Within r2SCAN, KLi2NbS4 (I-42m, tetragonal) is found to have a highest piezoelectric coupling k² for thickness-longitudinal vibration of 1.1 %, a piezoelectric charge coefficient d33 along the direction of its maximum of 7.5 pC/N, an e33,max of 0.19 C m⁻², a maximum e31,f of 0.33 C m⁻², a piezoelectric voltage coefficient g33 along the direction of its maximum of 95.0 mV m/N and a maximum piezoelectric energy-harvesting FOM (e31,f)²/(ε_0ε_r) of 1.2 GPa.
HBO2 (Cc) was studied in r2SCAN, where its highest piezoelectric coupling k² for thickness-longitudinal vibration equals 21.2 %, its piezoelectric charge coefficient d33 along the direction of its maximum equals 12.3 pC/N, its e33,max equals 1.92 C m⁻², its piezoelectric voltage coefficient g33 along the direction of its maximum equals 177.0 mV m/N, its dh equals 11.6 pC/N and its maximum shear-mode piezoelectric charge coefficient equals 18.9 pC/N.
Cl4ORbTa (Pmn2_1, orthorhombic) was studied in r2SCAN+rVV10, where its highest piezoelectric coupling k² for thickness-longitudinal vibration equals 44.5 %, its piezoelectric charge coefficient d33 along the direction of its maximum equals 31.2 pC/N, its e33,max equals 2.44 C m⁻², its maximum e31,f equals 0.69 C m⁻², its piezoelectric voltage coefficient g33 along the direction of its maximum equals 193.5 mV m/N and its maximum piezoelectric energy-harvesting FOM (e31,f)²/(ε_0ε_r) equals 6.4 GPa.
lutetium carbodiimide (R32, rhombohedral) was studied in r2SCAN, where its highest piezoelectric coupling k² for thickness-longitudinal vibration equals 0.0 %, its piezoelectric charge coefficient d33 along the direction of its maximum equals 1.0 pC/N, its e33,max equals 0.03 C m⁻², its piezoelectric voltage coefficient g33 along the direction of its maximum equals 23.1 mV m/N, its dh equals 0.0 pC/N and its maximum shear-mode piezoelectric charge coefficient equals 2.3 pC/N.
KSrF3 (R3c) was studied in r2SCAN, where its highest piezoelectric coupling k² for thickness-longitudinal vibration equals 0.2 %, its piezoelectric charge coefficient d33 along the direction of its maximum equals 6.1 pC/N, its e33,max equals 0.07 C m⁻², its maximum e31,f equals 0.21 C m⁻², its piezoelectric voltage coefficient g33 along the direction of its maximum equals 101.4 mV m/N and its maximum piezoelectric energy-harvesting FOM (e31,f)²/(ε_0ε_r) equals 0.7 GPa.
Within r2SCAN, K3Nb3O6(BO3)2 (P31m) is found to have a highest piezoelectric coupling k² for thickness-longitudinal vibration of 43.1 %, a piezoelectric charge coefficient d33 along the direction of its maximum of 36.8 pC/N, an e33,max of 4.38 C m⁻², a maximum e31,f of 2.30 C m⁻², a piezoelectric voltage coefficient g33 along the direction of its maximum of 108.0 mV m/N and a maximum piezoelectric energy-harvesting FOM (e31,f)²/(ε_0ε_r) of 17.0 GPa.
Within r2SCAN, CaHNbO4 (Pc, monoclinic) is found to have a highest piezoelectric coupling k² for thickness-longitudinal vibration of 18.8 %, a piezoelectric charge coefficient d33 along the direction of its maximum of 28.6 pC/N, an e33,max of 3.84 C m⁻², a maximum e31,f of 3.25 C m⁻², a piezoelectric voltage coefficient g33 along the direction of its maximum of 99.4 mV m/N and a maximum piezoelectric energy-harvesting FOM (e31,f)²/(ε_0ε_r) of 29.0 GPa.